{"formula": "quartz-type boron arsenate", "xc": "r2SCAN meta-GGA", "rms displacement along one axis at 0 K (B) [Å]": 0.051, "rms displacement along one axis at 0 K (As) [Å]": 0.033, "rms displacement along one axis at 0 K (O) [Å]": 0.056}
{"formula": "HfO12Sr4Zr3", "sg": "P-1, No. 2", "xc": "r2SCAN meta-GGA", "rms displacement along one axis at 0 K (Sr) [Å]": 0.041, "rms displacement along one axis at 0 K (Hf) [Å]": 0.027, "rms displacement along one axis at 0 K (Zr) [Å]": 0.032, "rms displacement along one axis at 0 K (O) [Å]": 0.060}